Crystal	Symmetry	Theory	Result
Al3CoCuHf3Rh	P-6, no. 174	r²SCAN	elastic constant (C11) 261 GPa; elastic constant (C12) 87.2 GPa; elastic constant (C13) 122 GPa; elastic constant (C33) 204 GPa; elastic constant (C44) 116 GPa
I4LiPbTl	P2_1/m, no. 11	r2SCAN+rVV10	energy above hull 43 meV/atom; cohesive energy 2.71 eV/atom; density 5.88 g/cm³; formation energy with spin-orbit coupling -0.805 eV/atom